Computed values

r2SCAN+rVV10 run on trigonal Ti3NbAl2 (space group #164) finished: width of the photon-energy range with indefinite permittivity = 0.00 eV, CIE 1976 a,b chroma = 2, L* colour parameter = 79, a* = 0.00, CIELAB b* = 2, plasma energy (minimum over polarisation directions) = 2.70 eV
DFT-r2SCAN run on tetragonal TiHg (space group #123) finished: width of the photon-energy range with indefinite permittivity = 0.00 eV, CIE 1976 a,b chroma = 5, L* colour parameter = 76, a* = -2, CIELAB b* = 5, plasma energy (minimum over polarisation directions) = 3.44 eV